Simulation summary

formula, space group, method, on-site magnetic moment m_Pu [μ_B]
sodium lead plutonium oxide (NaPb₂PuO₆), R3, r2SCAN+U, 1.27